## amorphous Ge31As12Te47Se10
r²SCAN with HSE06's shift results
remark: a learned potential made the glass
refractive index (1550 nm): 4.009

## glassy Se0.47S0.22Ge0.2Ag0.11
r²SCAN with HSE06's shift results
remark: a learned potential made the glass
refractive index (1550 nm): 2.670

## glassy Se-Si (10 at.% Si, balance Se)
r²SCAN with HSE06's shift results
remark: a learned potential made the glass
refractive index (1550 nm): 2.454

## glassy Ge0.38Se0.37As0.25
r²SCAN with HSE06's shift results
remark: a learned potential made the glass
refractive index (1550 nm): 3.582

## glassy Se0.55Ga0.3Ge0.15
r²SCAN with HSE06's shift results
remark: a learned potential made the glass
refractive index (1550 nm): 2.842

## glassy Te0.65Ga0.26Se0.09
r²SCAN with HSE06's shift results
remark: a learned potential made the glass
refractive index (1550 nm): 3.888

## amorphous Ge38In10Se52
r²SCAN with HSE06's shift results
remark: a learned potential made the glass
refractive index (1550 nm): 3.486

## glassy Se0.81Si0.14Ge0.05
r²SCAN with HSE06's shift results
remark: a learned potential made the glass
refractive index (1550 nm): 2.350

## amorphous Ge32Se44S24
r²SCAN with HSE06's shift results
remark: a learned potential made the glass
refractive index (1550 nm): 2.320

## glassy Se0.33Ge0.31Te0.27Ga0.09
r²SCAN with HSE06's shift results
remark: a learned potential made the glass
refractive index (1550 nm): 3.557